Crystal  Symmetry  Method  Remark  Result
CdMg3O6Sn  #160  GGA-PBEsol  -  volume of the conventional unit cell (hexagonal axes, 33 atoms) 439.0 Å³
Ca3Mg  Pm-3m  GGA-PBEsol  -  volume of the conventional unit cell (4 atoms) 141.0 Å³
GaSn  #39  revPBE  -  volume of the conventional unit cell 444.3 Å³; number of atoms in the cell 16; volume per atom 27.77 Å³
ordered GeSe0.75Te0.25  #6  DFT-LDA  doubtful: it relaxed to a cell whose proportions differ from the given one's by over 8%  volume of the conventional unit cell (8 atoms) 180.6 Å³; volume per atom 22.58 Å³
H2Mg3Pb  #63  r²SCAN+SOC  -  volume of the conventional unit cell 382.7 Å³; number of formula units Z 4
CoRhZr2  #123  HSE  -  volume of the conventional unit cell (4 atoms) 68.71 Å³
As2La3S  #71  PET-OMat-S (machine-learned potential)  -  volume of the conventional unit cell 339.5 Å³; number of formula units Z 2
ordered Si0.5Sn0.375Ge0.125  #215  r²SCAN  -  volume of the conventional unit cell (8 atoms) 205.2 Å³; volume per atom 25.65 Å³
HgS4TaW  #38  HSE  -  volume of the conventional unit cell 759.1 Å³; number of atoms in the cell 28
HfZr3O8  Amm2  SevenNet-l3i5 (machine-learned potential)  -  volume of the conventional unit cell 279.2 Å³; number of atoms in the cell 24
Cd2LaPt  #63  GGA-PBEsol  -  volume of the conventional unit cell (Z = 4) 360.6 Å³
B4OsW  #59  r²SCAN  -  volume of the conventional unit cell (12 atoms) 110.5 Å³; volume per atom 9.210 Å³
Ga4S3Se  #156  r²SCAN+D3(BJ)  -  volume of the conventional unit cell 179.0 Å³; number of formula units Z 1
ScInAl2N4  P-4m2  PET-OMat-S (machine-learned potential)  -  volume of the conventional unit cell 102.7 Å³; number of formula units Z 1
Hf4InC3  P63/mmc  r²SCAN  -  volume of the conventional unit cell 240.8 Å³; number of formula units Z 2
As2HgO6  #162  r²SCAN  -  volume of the conventional unit cell 104.0 Å³; number of formula units Z 1
AsIr2SbSe2  #4  r²SCAN  -  volume of the conventional unit cell (12 atoms) 227.9 Å³
B2O6TiZn  #14  r²SCAN  -  volume of the conventional unit cell (Z = 2) 187.6 Å³
Mg2MnY2Zn  #107  HSE  -  volume of the conventional unit cell 563.6 Å³; number of formula units Z 4
MnFe14Si  Cmmm  r²SCAN  -  volume of the conventional unit cell (32 atoms) 375.0 Å³
N4NaTiZr2  #65  r²SCAN  -  volume of the conventional unit cell 182.2 Å³; number of formula units Z 2; volume per atom 11.39 Å³
I2O18Te3Zr  #147  r²SCAN  -  volume of the conventional unit cell 286.8 Å³; number of formula units Z 1
F6Fr2Ru  #164  r²SCAN  -  volume of the conventional unit cell (Z = 1) 178.2 Å³
GaAlP2  P3m1  SCAN  -  volume of the conventional unit cell (4 atoms) 82.03 Å³; volume per atom 20.51 Å³
AsF3O4S  #19  HSE06+D3  -  volume of the conventional unit cell (36 atoms) 453.6 Å³; volume per atom 12.60 Å³
H8Mn3O12Pt  #2  r²SCAN+rVV10  -  volume of the conventional unit cell (24 atoms) 187.4 Å³; volume per atom 7.810 Å³
GaHS  #187  SG4  -  volume of the conventional unit cell (3 atoms) 34.94 Å³; volume per atom 11.65 Å³
B2C7Cr2V7  #65  GGA-PBE  -  volume of the conventional unit cell (36 atoms) 319.0 Å³
InN3Sc2  #139  r²SCAN  -  volume of the conventional unit cell 1841 Å³; number of atoms in the cell 156
As4Ba3Fe4  #47  GGA-PBE  -  volume of the conventional unit cell 258.2 Å³; number of formula units Z 1
Bi5Ga3  #53  r²SCAN+rVV10  -  volume of the conventional unit cell (64 atoms) 1852 Å³; volume per atom 28.93 Å³
PtRh2YZr2  #139  GGA-PBEsol  -  volume of the conventional unit cell (24 atoms) 443.8 Å³